| compound | functional | remark | result | experiment |
|---|---|---|---|---|
| ZrN(100) on ZnSiN2(010) | r2SCAN+rVV10 with HSE06 band edges | this method failed a lab check: a barrier's change between two metals on one substrate | electron barrier 2.38 eV; hole barrier 2.50 eV | - |
| TmTl(111) on MgBr2(0001) | r2SCAN+rVV10 with HSE06 band edges | this method failed a lab check: a barrier's change between two metals on one substrate; 4f levels left out | electron barrier 0.0514 eV; hole barrier 5.41 eV | - |
| P63/mmc Re(0001) on P4/nmm Ba2OTe(001) | r2SCAN+rVV10 with HSE06 band edges | this method failed a lab check: a barrier's change between two metals on one substrate | electron barrier 0.02 eV; hole barrier 2.40 eV | - |
| amorphous Si0.8Sm0.2O1.9 on 4H-SiC | r2SCAN with hybrid band edges | a learned potential made the glass; this method failed a lab check: barrier for electrons; 4f levels left out | electron barrier 2.348 eV | - |
| HfSiS(001) on LiNbO2(0001) | r2SCAN+rVV10 with HSE06 band edges | this method failed a lab check: a barrier's change between two metals on one substrate | electron barrier 2.18 eV; hole barrier 0.179 eV | - |
| Pd4S(100) on InGaP2(112) [zincblende (110)] | r2SCAN+rVV10 with HSE06 band edges | this method failed a lab check: a barrier's change between two metals on one substrate | electron barrier 0.77 eV; hole barrier 1.01 eV | - |
| Rh/Ge(111) interface | r2SCAN with HSE06 band edges | - | electron barrier 0.66 eV; hole barrier -0.01 eV | Rh on Ge: Schottky barrier for electrons = 0.4 eV (300 K, n-type, highest reported value) |
| Ta2B/β-Ga2O3(001) interface | r2SCAN with HSE06 band edges | this method failed its lab check | electron barrier 0.04 eV; hole barrier 4.15 eV | - |